Calculated properties

When MgZrS2 in P63/mmc (no spin) is calculated with r²SCAN, the ρ is 4.25 g/cm3 and the cohesive energy E<sub>c</sub> is 4.99 eV atom⁻¹.

We ran GGA-PBE on CsMnFeS3 in C2221 and found that its ρ is 3.49 g/cm3, its energy relative to competing phases is -27 meV/atom and its cohesive energy E<sub>c</sub> is 3.97 eV atom⁻¹.